At the r²SCAN level, monoclinic TiWN$_2$ (space group Pc) shows a theoretical least direct gap of 0.54 eV.
According to r2SCAN+rVV10, monoclinic PdTeSe$_4$ (space group C2/m) has a formation energy of -0.11 eV/atom.
At the r²SCAN level, tetragonal Sc$_5$PtZn$_4$ (space group P4/mmm) shows a unscreened plasma energy of free electrons of 4.37 eV, a least unscreened plasma energy over polarisations of 3.73 eV, a lowest plasmon of 13.02 eV, a plasmonic quality −ε1/ε2 at 633 nm of 0.04, a sunlight absorbed by an opaque piece of 47 % and a daylight through a 10 nm film of 33 %.
According to r²SCAN, rhombohedral IrAlSi$_6$ (space group R-3m) has a density of 4.35 g/cm³, a cohesive energy of 5.03 eV/atom and a states at Fermi level of 0.13 per eV per atom.
At the r²SCAN level, orthorhombic Y$_4$GaGeN (space group Cmcm) shows a quadrupole coupling size (Ge) of 27.2 MHz, a highest NQR line (Ge) of 4.53 MHz, a field gradient Vzz (N) of 3.97 ×10²¹ V/m², a field gradient's asymmetry (N) of 0.00, a quadrupole coupling size (N) of 1.96 MHz and a highest NQR line (N) of 1.47 MHz.
At the PBEsol level, $\mathrm{Br_{Se}}$ (site 1 of 7) in a sheet of In$_2$Ga$_6$Se$_7$S (sublattice concentration 1/14) (remark: doubtful) shows a work function of 3.94 eV.
According to r²SCAN, Nb2PdSn (space group Immm) has a wavelength (dip in reflectance) of 560 nm and a reflectance (dip in reflectance) of 53 %.
At the r2SCAN+U level, Ni3MnO5 (space group C2/m) shows a theoretical least direct gap of 2.03 eV.
At the r²SCAN level, orthorhombic Sc$_2$Pt$_4$SnSi (space group Amm2) shows a theoretical band gap with spin-orbit coupling of 0.00 eV.
According to r²SCAN, rhombohedral Ni$_3$Au$_2$Ga$_2$ (space group R-3m) has an electrons per atom (filled shells, Ga 4p) of 2.5 and a band centre from the Fermi level (filled shells, Ga 4p) of -4.15 eV.
At the r²SCAN level, tetragonal ZrPd$_6$Ag (space group P4/mmm) shows a formation energy of -0.47 eV/atom.
At the GW (G0W0@r2SCAN) level, triclinic SrMo$_2$O$_5$(SeO$_3$)$_2$ (space group P-1) shows a theoretical band gap of 4.61 eV.
At the HSE06 level, In2GaAlN4 (space group Amm2) (-1% uniaxial strain along [100]) shows a theoretical smallest direct gap of 1.860 eV, a median energy of the optical transitions of 8.111 eV, an energy relative to the unstrained cell of 0.976 meV/atom and a uniaxial stress, positive in tension of -2.334 GPa.
At the r²SCAN level, rhombohedral Hf$_5$Ta$_2$C$_6$O$_2$ (space group R-3m) shows a density of 12.44 g/cm³, an energy above competing phases of 68 meV/atom, a cohesive energy of 8.09 eV/atom and a states at Fermi level of 0.17 per eV per atom.
According to r²SCAN, monoclinic W$_4$MnSi$_2$ (space group P2$_1$) has a volume of 14.3 Å³/atom.
At the r²SCAN level, orthorhombic Y$_2$Pt$_2$In (space group Cmmm) shows a field gradient Vzz (Y) of 4.37 ×10²¹ V/m², a field gradient's asymmetry (Y) of 0.48, a field gradient Vzz (In) of -19.4 ×10²¹ V/m², a field gradient's asymmetry (In) of 0.27, a quadrupole coupling size (In) of 362 MHz and a highest NQR line (In) of 60.0 MHz.